First-principles data

Calculations on tetragonal AgAl₂S₄ [P4̄2m, no. 111] with r2SCAN yield a cell volume V (Z = 1) of 154.2 Å³ and a volume per atom of 22.02 Å³.

With PBEsol, we obtain for rhombohedral NiWF₆ [R3̄, no. 148] a cell volume V (hexagonal axes, Z = 3) of 311.1 Å³.

With r2SCAN+rVV10, we obtain for monoclinic LiNi₂AlO₆ [C2/m, no. 12] a cell volume V of 368.4 Å³ and a number of atoms in the cell of 40.

With r2SCAN, we obtain for anti-PbCl2-type rubidium sulfide a cell volume V of 422.3 Å³ and a number of atoms in the cell of 12.

Calculations on tetragonal Li₂Al₃Sn [P4/mmm, no. 123] with r2SCAN yield a cell volume V of 107.3 Å³, a number of formula units Z of 1 and a volume per atom of 17.89 Å³.

With r2SCAN, we obtain for SrCdSiSe4 [Ama2] a cell volume V of 775.6 Å³, a number of atoms in the cell of 28 and a volume per atom of 27.70 Å³.

With PET-MAD-S 1.6 (machine-learned potential), we obtain for Cd2SnGeP4 [I-4] a cell volume V of 383.6 Å³, a number of formula units Z of 2 and a volume per atom of 23.98 Å³.

Calculations on monoclinic Pb₃SiSn₄ [Cm, no. 8] with PET-OMat-S (machine-learned potential) yield a cell volume V (16 atoms) of 591.4 Å³.

Calculations on orthorhombic HfZr [Cmmm, no. 65] with PET-OMAD-S (machine-learned potential) yield a cell volume V of 86.78 Å³, a number of atoms in the cell of 4 and a volume per atom of 21.70 Å³.

With vdW-DF-C09, we obtain for monoclinic PbCO₂Cl [C2/m, no. 12] a cell volume V (20 atoms) of 321.1 Å³.

Calculations on trigonal La₃Hf₄N₃ [P3̄, no. 147] with r2SCAN yield a cell volume V of 869.2 Å³ and a number of formula units Z of 4.

With SevenNet-l3i5 (machine-learned potential), we obtain for tetragonal MnAlSi [P4/nmm, no. 129] a cell volume V of 84.23 Å³ and a number of atoms in the cell of 6.

With LDA, we obtain for BAl2N3 [P3m1] a cell volume V (Z = 1) of 52.23 Å³ and a volume per atom of 8.705 Å³.

With r2SCAN+rVV10, we obtain for Cs2CdI3Cl [Immm] a cell volume V of 593.2 Å³, a number of formula units Z of 2 and a volume per atom of 42.37 Å³.

Calculations on hexagonal Hf₃Zr₃GeSi₂ [P6̄2m, no. 189] with PET-OMat-S (machine-learned potential) yield a cell volume V (9 atoms) of 176.2 Å³ and a volume per atom of 19.58 Å³.

Calculations on Ge2SeTe [Pmn21] with r2SCAN+rVV10 yield a cell volume V (8 atoms) of 208.3 Å³.

Calculations on monoclinic TaSnSe₄ [P2/m, no. 10] with LDA yield a cell volume V of 141.7 Å³ and a number of atoms in the cell of 6.

Calculations on cubic PaGe [Fm3̄m, no. 225] with r2SCAN yield a cell volume V (8 atoms) of 198.9 Å³.

Calculations on rhombohedral RuPt₄ [R3̄m, no. 166] with r2SCAN yield a cell volume V (hexagonal axes) of 448.2 Å³, a number of atoms in the cell of 30 and a volume per atom of 14.94 Å³.

Calculations on hexagonal Ti₂PtLiIn₂ [P6̄m2, no. 187] with HSE06 yield a cell volume V (6 atoms) of 103.7 Å³.

With r2SCAN+rVV10, we obtain for Ag2TcBr6 [R-3] a cell volume V (hexagonal axes, 27 atoms) of 719.5 Å³.

With r2SCAN, we obtain for tetragonal Li₇Ba₂Zn [I4/mmm, no. 139] a cell volume V (20 atoms) of 575.0 Å³.

Calculations on Ge2BiSbTe5 [Cm] with PET-MAD-S 1.6 (machine-learned potential) yield a cell volume V of 589.8 Å³, a number of atoms in the cell of 18 and a volume per atom of 32.77 Å³.

Calculations on orthorhombic Ta₂WSi₆ [C222, no. 21] with PET-MAD-S 1.6 (machine-learned potential) yield a cell volume V (18 atoms) of 249.9 Å³.

With r2SCAN, we obtain for orthorhombic V₃CAs [Cmcm, no. 63] a cell volume V of 239.6 Å³ and a number of formula units Z of 4.

Calculations on rhombohedral Hf₂V₃Pt [R3̄m, no. 166] with PET-OMAD-S (machine-learned potential) yield a cell volume V (hexagonal axes) of 285.7 Å³ and a number of atoms in the cell of 18.

With MACE-MPA-0 (machine-learned potential), we obtain for monoclinic ZrTi₂O₆ [Cm, no. 8] a cell volume V of 214.8 Å³ and a number of formula units Z of 2.

Calculations on cubic Nb₆PdGa [Pm3̄, no. 200] with r2SCAN yield a cell volume V of 137.9 Å³ and a number of atoms in the cell of 8.

Calculations on trigonal Zr₃₃PdAu₁₁C₃₀ [P31m, no. 157] with r2SCAN yield a cell volume V of 1082 Å³, a number of atoms in the cell of 75 and a volume per atom of 14.42 Å³.

With r2SCAN+U, we obtain for monoclinic RbCo(SO₄)₂ [C2/m, no. 12] a cell volume V of 341.0 Å³ and a number of atoms in the cell of 24.

With PBEsol, we obtain for tetragonal Sr₃Zr₃In₂C₂ [P4̄m2, no. 115] a cell volume V (Z = 1) of 230.8 Å³.

Calculations on cubic Cs₂GeCl₆ (cesium hexachlorogermanate) [Fm3̄m, no. 225] with LDA yield a cell volume V (36 atoms) of 952.9 Å³ and a volume per atom of 26.47 Å³.